We ran r2SCAN on T′-La2CuO4 [I4/mmm] and found that its volume of the unit cell (Z = 2) is 201.1 Å³ and its volume per atom is 14.36 Å³. We ran PBE+D3 on InAlO3 [P63/mmc, hexagonal] and found that its unit cell volume is 112.5 Å³ and its number of formula units Z is 2. When B5N2P2As [I-4m2, tetragonal] is calculated with PET-OMat-S (machine-learned potential), the volume of the conventional unit cell (20 atoms) is 194.7 Å³. We ran PBE+D3(BJ) on boron nitride [F-43m, cubic] and found that its conventional cell volume (8 atoms) is 47.13 Å³.